Calculated properties

crystal & space group & system & functional & remark & result \\
\hline
AuSn$_4$Sb & Cmcm & - & r²SCAN & - & imaginary part of the dielectric constant due to interband transitions at 0.5 eV 144; imaginary part of the dielectric constant due to interband transitions at 0.75 eV 103; imaginary part of the dielectric constant due to interband transitions at 1 eV 77; imaginary part of the dielectric constant due to interband transitions at 1.25 eV 60; imaginary part of the dielectric constant due to interband transitions at 1.5 eV 44; imaginary part of the dielectric constant due to interband transitions at 2 eV 23 \\
V$_3$Ru$_4$Cu & R$\bar{3}$m & - & r²SCAN & - & ρλ along the worst axis 34.9 ×10⁻¹⁶ Ω m² \\
Ba$_6$Hf$_3$TaMoTcO$_{18}$ & P6$_3$mc & - & HSE & - & theoretical lowest direct bandgap 2.28 eV \\
Rb3AlP2 & Ibam & - & r2SCAN+rVV10 & - & net magnetic moment μ 0.00 μ_B/atom \\
ordered BeGeAs$_{1.5}$P$_{0.5}$ & C2 & - & r²SCAN & - & highest lattice vibrational frequency 579 cm⁻¹; highest longitudinal-optic mode frequency at the Brillouin zone centre 579 cm⁻¹; arithmetic mean of the phonon frequencies 282 cm⁻¹; Debye temperature from the mean lattice vibrational frequency 541 K; largest phonon band gap 120 cm⁻¹; zero-point vibrational energy 52.4 meV per atom \\
C15 NbCr$_2$ & Fd$\bar{3}$m & - & vdW-DF3-opt2 & - & site-resolved spin magnetic moment of Nb 0.00 μB; site-resolved spin magnetic moment of Cr 0.00 μB \\
Cu$_3$AsS$_4$ & Pmn2$_1$ & T = 300 K & r²SCAN & - & frequency below which phonons contribute 50% of κ$_L$ 40 cm⁻¹; frequency below which phonons contribute 90% of κ$_L$ 70 cm⁻¹ \\
In_Ge at the NiGe(001)/Ge(001) interface & - & 1.03×10¹⁴ atoms/cm² & r²SCAN & the contact is strongly strained; an idealized interface; this method failed its lab check & substitutional impurity energy in the bulk of the germanium, referenced to the principal interfacial site 0.95 eV; relative energy (Ge site in the 7th atomic layer of Ge vs. main interface site) 0.88 eV; energy change on moving the impurity from the main interface site to a substitutional site in the third atomic layer of Ge 0.32 eV; dopant energy on the Ge lattice site in the second Ge atomic layer from the interface, relative to the primary interface site 0.12 eV; energy difference ΔE for Ge-site substitution in the first Ge atomic layer, measured from the main interface site 0.00 eV; relative energy ΔE at the substitutional Ge site in the third atomic layer of NiGe (main interface site taken as zero) 0.03 eV \\